VMoSiGe3 [Cm] by HSE12 => cell volume V 168.1 Å³, number of atoms in the cell 12
antiperovskite Er3InN by DFT (PBEsol) => cell volume V 103.4 Å³, number of formula units Z 1, volume per atom 20.67 Å³
ZnCdSe2 [P-4m2] by vdW-DF2 => cell volume V 115.7 Å³, number of formula units Z 1
Ag2LiCl2Br [P3m1] by PET-OMat-S (machine-learned potential) => cell volume V 130.1 Å³, number of formula units Z 1, volume per atom 21.68 Å³
CrHfF6 [Fm-3m] by DFT (PBE) => cell volume V 557.4 Å³, number of formula units Z 4
Th2NiC2 [I4/mmm] by DFT (r2SCAN) => cell volume V 174.7 Å³, number of formula units Z 2
ScTi2FeO6 [R3] by SevenNet-0 (machine-learned potential) => cell volume V (hexagonal axes, Z = 3) 330.2 Å³
CuFeCl6 [P2/m] by r2SCAN+rVV10 => cell volume V (16 atoms) 358.9 Å³
RbAuF6 [R-3m] by PET-MAD-S 1.6 (machine-learned potential) => cell volume V (hexagonal axes, 24 atoms) 394.8 Å³
CdIn2SiAs4 [I-42m] by PBEsol0 => cell volume V (16 atoms) 404.7 Å³, volume per atom 25.30 Å³
Mn2CoMoO6 [R3] by MACE-MPA-0 (machine-learned potential) (remark: doubtful: it relaxed to a cell whose proportions differ from the given one's by over 8%) => cell volume V (hexagonal axes) 361.5 Å³, number of formula units Z 3
Ag2Nb2S5 [Pmm2] by r2SCAN+rVV10 => cell volume V (9 atoms) 206.5 Å³, volume per atom 22.94 Å³
CeRuAsN [P4/nmm] by DFT (r2SCAN) => cell volume V (Z = 2) 137.2 Å³
Cu4MnSe4 [I-42m] by N12 => cell volume V (18 atoms) 338.4 Å³, volume per atom 18.80 Å³
Au2AlGaO4 [R-3m] by DFT (PBEsol) => cell volume V (hexagonal axes) 276.2 Å³, number of formula units Z 3
ZrNiZn3 [P21/m] by DFT (PBEsol) => cell volume V 145.7 Å³, number of atoms in the cell 10, volume per atom 14.57 Å³